DFT results

[r2SCAN] KCa4(BO3)3 (Ama2): largest linear electro-optic coefficient = 1.15 pm/V, maximum electro-optic figure of merit n³r = 6.04 pm/V, maximum electro-optic figure of merit n³r/ε (ε along the field) = 0.56 pm/V
[r2SCAN and r2SCAN+rVV10] Cd3BeSe4 (P-43m): largest linear electro-optic coefficient = 3.13 pm/V, maximum electro-optic figure of merit n³r = 49.6 pm/V, maximum electro-optic figure of merit n³r/ε (ε along the field) = 5.16 pm/V, refraction index = 2.512
[r2SCAN] FeZrTe (F-43m): largest linear electro-optic coefficient = 2.05 pm/V, maximum electro-optic figure of merit n³r = 165 pm/V, maximum electro-optic figure of merit n³r/ε (ε along the field) = 4.83 pm/V, refraction index = 4.314
[r2SCAN] Si3As4 (P-43m): largest linear electro-optic coefficient = 4.32 pm/V, maximum electro-optic figure of merit n³r = 212 pm/V, maximum electro-optic figure of merit n³r/ε (ε along the field) = 14.6 pm/V, refraction index = 3.661
[r2SCAN] HfTiO4 (P1): largest linear electro-optic coefficient = 4.20 pm/V, maximum electro-optic figure of merit n³r = 47.1 pm/V, maximum electro-optic figure of merit n³r/ε (ε along the field) = 1.97 pm/V
[r2SCAN and r2SCAN+rVV10] MgHg2Te3 (Cmc2_1): largest linear electro-optic coefficient = 13.3 pm/V, maximum electro-optic figure of merit n³r = 352 pm/V, maximum electro-optic figure of merit n³r/ε (ε along the field) = 23.4 pm/V
[r2SCAN] BaNd2PtO5 (P4/mbm): largest linear electro-optic coefficient = 0.00 pm/V, maximum electro-optic figure of merit n³r = 0.00 pm/V, maximum electro-optic figure of merit n³r/ε (ε along the field) = 0.00 pm/V